DFT results

## PInO<sub>3</sub> (Cmc2<sub>1</sub>)
DFT-PBEsol results
cell volume V: 269.0 Å³
number of formula units Z: 4
volume per atom: 13.45 Å³

## SnSi7 (Cm)
PET-OMat-S (machine-learned potential) results
unit cell volume: 353.2 Å³
number of atoms in the cell: 16

## vanadium palladium telluride (V<sub>2</sub>Pd<sub>7</sub>Te<sub>2</sub>) (Amm2)
DFT-PBEsol results
cell volume V: 372.7 Å³
number of formula units Z: 2

## vanadium tungsten molybdenum sulfide (V<sub>2</sub>WMoS<sub>8</sub>) (P-6m2)
PBE+D3(BJ) results
unit cell volume (12 atoms): 202.9 Å³